First-principles data

Compound; Symmetry; System; Method; Result
Ti4In; -; (010) film, about 8 Å thick ({001} on the underlying tetragonal axes), with Tl for the outermost In; PBEsol+DMFT; linear specific heat coefficient γ 35.815 mJ/(mol K²)
Ga₂Ir₂RhSnY₃; #38; -; r2SCAN meta-GGA; "energy above the convex hull 41 meV/atom; crystal binding energy relative to isolated atoms 5.46 eV/atom; DOS at EF 0.55 per eV per atom; unrenormalized Sommerfeld coefficient γ0 11.61 mJ/(mol K²); density 9.49 g/cc; E_form (SOC) -0.893 eV/atom"
NbNi₈; #139; (100) facet, 7.5 Å thick film; PBEsol+DMFT; linear specific heat coefficient γ 91.26 mJ/(mol K²)
CrAu5; Amm2; -; r2SCAN meta-GGA; "energy above the convex hull 38 meV/atom; crystal binding energy relative to isolated atoms 3.46 eV/atom; DOS at EF 0.29 per eV per atom; unrenormalized Sommerfeld coefficient γ0 4.08 mJ/(mol K²); density 16.63 g/cc; E_form (SOC) -0.034 eV/atom"